{"compound": "brown phase BaNd2CuO5", "method": "DFT (PBEsol)", "remark": "of the electrons alone, at long wavelengths", "refractive index": 2.40, "birefringence": 0.134}
{"compound": "cubic LaCd(100)/orthorhombic AgCu2PS4(010) interface", "method": "r2SCAN+rVV10 with HSE06 band edges", "remark": "this method failed a lab check: a barrier's change between two metals on one substrate", "electron barrier [eV]": 1.48, "hole barrier [eV]": 1.02}